[LDA] NaSbTe2 (space group R-3m): unit-cell volume (hexagonal axes, Z = 3) = 357.2 Å³
[r²SCAN] SrAu2SnS4 (space group I222): unit-cell volume = 413.3 Å³, number of formula units Z = 2
[PBEsol] NbTi2VSi4 (space group Pmmm): unit-cell volume = 113.7 Å³, number of atoms in the cell = 8, volume per atom = 14.21 Å³
[PBE] TiCrNi2B2 (space group P-62m): unit-cell volume (Z = 3) = 177.5 Å³
[HSE06] InAs2O6 (space group P2_1/c): unit-cell volume = 1066 Å³, number of atoms in the cell = 72
[PET-MAD-S 1.6 (machine-learned potential)] AlB2-type vanadium diboride (space group P6/mmm): unit-cell volume = 23.16 Å³, number of formula units Z = 1
[PBEsol] Mg4TeO3 (space group P6_3mc): unit-cell volume = 255.0 Å³, number of atoms in the cell = 16
[r²SCAN+rVV10] MgBe2Te3 (space group Cc): unit-cell volume = 617.3 Å³, number of formula units Z = 4
[WC] antiperovskite Lu3InN (space group Pm-3m): unit-cell volume = 98.81 Å³, number of atoms in the cell = 5, volume per atom = 19.76 Å³
[rev-vdW-DF2] CdSnSe2 (space group P4mm): unit-cell volume = 108.9 Å³, number of atoms in the cell = 4
[r²SCAN+U] CsMnGa2(PO4)3·2H2O (space group C2/c): unit-cell volume = 1182 Å³, number of formula units Z = 4
[B3LYP] KCu3S2 (space group C2/m) (remark: it relaxed far from the starting structure): unit-cell volume = 497.3 Å³, number of atoms in the cell = 24
[r²SCAN] CaZn7O8 (space group P3m1): unit-cell volume (16 atoms) = 198.2 Å³
[rev-vdW-DF2] scandium aluminate perovskite (space group Pnma): unit-cell volume = 187.6 Å³, number of atoms in the cell = 20
[MACE-MPA-0 (machine-learned potential)] Ru4CSi3 (space group R3): unit-cell volume (hexagonal axes, 24 atoms) = 304.8 Å³
[PBEsol] HfZrRuRh (space group F-43m): unit-cell volume (16 atoms) = 269.7 Å³